Simulation summary

According to r2SCAN+U, Ca3 O7 V2 [Cmc2_1] has a volume of the unit cell (48 atoms) of 554.4 Å³.